{"formula": "MnNi2Na2O6", "sg": "#12", "xc": "r2SCAN with spin–orbit coupling", "magnetocrystalline anisotropy energy per unit volume [MJ/m³]": 0.27, "magnetocrystalline energy [meV per magnetic atom]": 0.066}
{"formula": "VMnTe4", "sg": "#10", "xc": "r2SCAN with spin–orbit coupling", "magnetocrystalline anisotropy energy per unit volume [MJ/m³]": 1.51, "magnetocrystalline energy [meV per magnetic atom]": 0.76, "magnetocrystalline anisotropy field μ₀H_A [T]": 11, "κ (magnetic hardness)": 4.16, "theoretical limit of the magnetic energy product (BH)_max [kJ/m³]": 22, "spin magnetization μ₀M [T]": 0.33}
{"formula": "Ag2Pd8Ni", "sg": "#12", "xc": "r2SCAN with spin–orbit coupling", "magnetocrystalline anisotropy energy per unit volume [MJ/m³]": 0.47, "magnetocrystalline anisotropy field μ₀H_A [T]": 5.2, "κ (magnetic hardness)": 3.39, "theoretical limit of the magnetic energy product (BH)_max [kJ/m³]": 10, "spin magnetization μ₀M [T]": 0.23}
{"formula": "Pd3Pt7", "sg": "C2/m", "xc": "r2SCAN with spin–orbit coupling", "magnetocrystalline anisotropy energy per unit volume [MJ/m³]": 0.44, "spin magnetization μ₀M [T]": 0.19}